Simulation summary

Task: estimate the hybrid DFT (HSE06) result for the boron–vacancy pair (B(Si)–V(Si)) in diamond cubic Si (remark: shallow levels aren't counted).
Answer: most positive stable net charge 1 e and most negative stable charge state -1 e